Calculated properties

tetragonal In3Mn2 (space group P4/m), using the Ti2In3 cell parameters; PBEsol+DMFT; calculated electronic band gap: 0.00 eV
triclinic P4PtSi4 (space group P1); DFT-HSE06; calculated electronic band gap: 0.35 eV
tetragonal BFeNO (space group P4/nmm); DFT-r2SCAN; calculated electronic band gap: 0.00 eV
orthorhombic InO4V (space group Cmcm), uniaxially strained by +1.6% along [100]; DD-r2SCANH; calculated electronic band gap: 5.83 eV
orthorhombic GdMnRbS3 (space group Cmcm); DFT-HSE06; calculated electronic band gap: 3.05 eV
monoclinic AgBi3O6 (space group P2_1/c); DFT-HSE06; calculated electronic band gap: 2.24 eV
monoclinic Al6Co3Ni2Rh (space group C2/m), (0 0 1) slab, 6.1-Å-thick slab; DFT-PBEsol; calculated electronic band gap: 0.00 eV
monoclinic ClLaO2Pb (space group P2_1/m); DFT-HSE06; calculated electronic band gap: 4.24 eV